Computed values

1. SrBaSSe [R3m, No. 160]: hybrid DFT (HSE06) unit-cell volume (hexagonal axes, 12 atoms) 381.7 Å³
2. ZnBe2N2 [R-3m, No. 166]: hybrid DFT (HSE06) unit-cell volume (hexagonal axes, Z = 3) 133.0 Å³, volume per atom 8.870 Å³
3. Nb15In [Pm-3m, No. 221]: DFT (r2SCAN) unit-cell volume 292.0 Å³, number of atoms in the cell 16
4. H5NBr2 [Imm2, No. 44]: vdW-DF3-opt1 unit-cell volume (Z = 2) 245.5 Å³
5. ZrTi4N6 [Cmcm]: DFT-PBEsol unit-cell volume (44 atoms) 434.7 Å³
6. Nb2TaRe [P2/m, No. 10]: MACE-MPA-0 (machine-learned potential) unit-cell volume 68.81 Å³, number of formula units Z 1
7. LiMoO2 [P-1, No. 2]: HSEsol unit-cell volume (16 atoms) 142.2 Å³, volume per atom 8.890 Å³
8. Rh2CuAl4 [P4/mmm, No. 123]: DFT (r2SCAN) unit-cell volume 102.1 Å³, number of atoms in the cell 7